self-consistent phonons (a learned potential corrected by r²SCAN+rVV10, on DFT's structure as the potential relaxed it when warm) run on KAg2NbSe4 (Ama2, #40), temperature: 300 finished: static ω_min in the supercell (SCPH, r2SCAN-corrected ML potential, T = 300 K) = -14 cm^-1, lowest static phonon frequency among unit-cell-doubling modes at room temperature from SCPH using an r²SCAN-corrected interatomic potential = -14 cm^-1, static SCPH frequency of the lowest zone-center optical mode at room temperature using an r2SCAN-corrected MLIP = 21 cm^-1, anharmonicity score σ^A with quantum zero-point fluctuations at room temperature from SCPH using an r2SCAN-corrected machine-learned potential = 0.32, lattice anharmonicity σ at room temperature (SCPH with an r²SCAN-corrected force field, zero-point effects omitted) = 0.33